Simulation summary

Compound, Symmetry, Method, Remark, Magnetic moment per formula unit [μB]
SrInSn, P63/mmc, r²SCAN, -, 0.00
Ba2OTe, P4/nmm, r²SCAN+rVV10, -, 0.00
CaSeO4, Cmce, r²SCAN, -, 0.00
FeMn3Zr2, C2, r²SCAN, -, 0.00
Al2Cu8Pt3Co, Pm, GGA-PBEsol, another spin order may be lower, 1.84
HfK2I6, Fm-3m, r²SCAN+rVV10, -, 0.00
W9O25Cl4, P2, r²SCAN, -, 0.00
Ga4Si, I4/m, r²SCAN, -, 0.00
SnGeS2, P63mc, r²SCAN+rVV10, -, 0.00
Cr5FeMn2N8, P4/mmm, r²SCAN, -, 0.00
SnSbTeSeI, P321, r²SCAN+rVV10, -, 0.00
Sn2CoCu2Ag3, R3m, GGA-PBE, another spin order may be lower, 1.37
Ti2Mg2K3F13, Amm2, r²SCAN+U, -, 0.00
EuTe, Fm-3m, revPBE+U, -, 7.0
Rb2Eu2OTe2, I4/mmm, HSE06, -, 14.0
NiTe2, P63/mmc, r²SCAN, -, 0.00
SnMnNa2S4, I-4, SCAN+rVV10, -, 0.00
CoCuF3, P21/c, r²SCAN+U, the magnetic order is undecided, 0.00
TiAg2Au, I4/mmm, optB88-vdW, -, 0.49
TiZr2MgN4, P42/mmc, r²SCAN, -, 0.00
Mg3AgTe4, P-43m, r²SCAN, -, 0.00
LiSi, I41/a, r²SCAN, -, 0.00
WY2O6, P21, GGA-PBE, -, 0.00
half-Heusler BiPdDy, -, LDA, not the ground state, 5.04